Calculated properties

GGA-PBEsol run on orthorhombic ordered Mg0.25Zn0.75S (Amm2) finished: cell volume V (16 atoms) = 320.2 Å³, volume per atom = 20.01 Å³
r²SCAN run on BaGa2O(BO3)2 (R32) finished: cell volume V (hexagonal axes, Z = 3) = 563.4 Å³
r²SCAN run on ErNb4C5 (P63/mmc) finished: cell volume V (Z = 2) = 240.2 Å³
PET-OMat-S (machine-learned potential) run on Mo3Ga2 (P4/mbm) finished: cell volume V (10 atoms) = 153.8 Å³, volume per atom = 15.38 Å³
PET-MAD-S 1.6 (machine-learned potential) run on AuB3P3 (Pm) finished: cell volume V = 115.6 Å³, number of atoms in the cell = 7, volume per atom = 16.52 Å³
GGA-PBE run on Na2W2O7 (C2/m) finished: cell volume V (22 atoms) = 361.5 Å³, volume per atom = 16.43 Å³
HSE run on zinc-blende beryllium selenide finished: cell volume V = 136.6 Å³, number of formula units Z = 4
GGA-PBEsol run on rhombohedral As1 O6 Sc1 Ti2 (R3) finished: cell volume V (hexagonal axes) = 343.3 Å³, number of atoms in the cell = 30
PET-OMat-S+D3(BJ) (machine-learned potential) run on MgZnO2 (P4/mmm) finished: cell volume V = 38.64 Å³, number of formula units Z = 1, volume per atom = 9.659 Å³
GGA-PBEsol run on orthorhombic Fe3 Ga1 N1 (Cmcm) finished: cell volume V = 204.8 Å³, number of atoms in the cell = 20
r2SCAN+rVV10 run on rhombohedral CsCaCl3 (cesium calcium chloride) (R-3c) finished: cell volume V (hexagonal axes) = 926.7 Å³, number of atoms in the cell = 30
BLYP run on tetragonal Fe1 Ni2 Ta1 (P4/mmm) finished: cell volume V (4 atoms) = 51.33 Å³
LAK run on orthorhombic BeBr2 (beryllium bromide) (Ibam) finished: cell volume V = 323.4 Å³, number of formula units Z = 4, volume per atom = 26.95 Å³
r2SCAN+rVV10 run on orthorhombic As1 Bi1 N1 Sr4 (Cmcm) finished: cell volume V = 835.8 Å³, number of formula units Z = 4
SG4 run on triclinic Cd1 Hg2 S2 Se4 Zn3 (P1) finished: cell volume V = 289.9 Å³, number of formula units Z = 1
r²SCAN run on rhombohedral Al2 Ga1 In1 P4 (R3m) finished: cell volume V (hexagonal axes) = 520.0 Å³, number of atoms in the cell = 24